Calculated properties

Rb$_{6}$Cu$_{2}$O$_{5}$ [#8] by DFT (r2SCAN) -> effective density of states in the valence band at 300 K 8.4e+20 cm^-3, separation of the two highest valence bands in the VBM spin channel 0.00 eV, magnitude of the VBM offset between spin channels 0.05 eV
Tl$_{2}$PtNp$_{3}$O$_{12}$ [#166] by DFT (r2SCAN) -> effective density of states in the valence band at 300 K 5.1e+19 cm^-3, separation of the two highest valence bands in the VBM spin channel 0.05 eV, magnitude of the VBM offset between spin channels 0.02 eV
Rb$_{2}$LiUBr$_{6}$ [#225] by r²SCAN+U -> effective density of states in the valence band at 300 K 1.5e+21 cm^-3, separation of the two highest valence bands in the VBM spin channel 0.00 eV, magnitude of the VBM offset between spin channels 2.39 eV
YTiSi$_{2}$O$_{7}$ [#5] by r²SCAN+U -> effective density of states in the valence band at 300 K 1.9e+21 cm^-3, separation of the two highest valence bands in the VBM spin channel 2.47 eV, magnitude of the VBM offset between spin channels 2.56 eV
CaYCr$_{2}$O$_{8}$ [#22] by r²SCAN+U -> effective density of states in the valence band at 300 K 4.9e+20 cm^-3, separation of the two highest valence bands in the VBM spin channel 2.24 eV, magnitude of the VBM offset between spin channels 2.20 eV
Cs$_{2}$RbWF$_{6}$ [#225] by r²SCAN+U -> effective density of states in the valence band at 300 K 3.6e+21 cm^-3, separation of the two highest valence bands in the VBM spin channel 0.00 eV
FePdF$_{6}$ [#148] by r²SCAN+U -> effective density of states in the valence band at 300 K 5e+19 cm^-3, separation of the two highest valence bands in the VBM spin channel 1.19 eV, magnitude of the VBM offset between spin channels 0.91 eV
Y$_{3}$Al$_{3}$Cr$_{2}$O$_{12}$ [#230] by r²SCAN+U -> effective density of states in the valence band at 300 K 2e+20 cm^-3, separation of the two highest valence bands in the VBM spin channel 0.00 eV, magnitude of the VBM offset between spin channels 1.39 eV
C$_{14}$H$_{20}$MnN$_{2}$O$_{10}$ [#2] by r²SCAN+rVV10 -> effective density of states in the valence band at 300 K 5.6e+20 cm^-3, separation of the two highest valence bands in the VBM spin channel 0.01 eV, magnitude of the VBM offset between spin channels 1.62 eV
Fe$_{6}$O$_{7}$F$_{5}$ [#5] by r²SCAN+U -> effective density of states in the valence band at 300 K 5.9e+19 cm^-3, separation of the two highest valence bands in the VBM spin channel 0.15 eV, magnitude of the VBM offset between spin channels 0.15 eV